tetragonal CuRh2O4 (I41/amd)
functional: r2SCAN
copper 3d occupation number per atom: 9.4
occupied Cu 3d band center relative to the Fermi level: -1.86 eV
rhodium 4d occupation number per atom: 7.3
occupied Rh 4d band center relative to the Fermi level: -2.65 eV
oxygen 2p occupation number per atom: 4.9
occupied O 2p band center relative to the Fermi level: -5.00 eV

orthorhombic Hf3IrN (Cmcm)
functional: r2SCAN
hafnium 5d occupation number per atom: 2.8
occupied Hf 5d band center relative to the Fermi level: -2.77 eV
iridium 5d occupation number per atom: 7.9
occupied Ir 5d band center relative to the Fermi level: -3.44 eV
nitrogen 2p occupation number per atom: 4.1
occupied N 2p band center relative to the Fermi level: -5.22 eV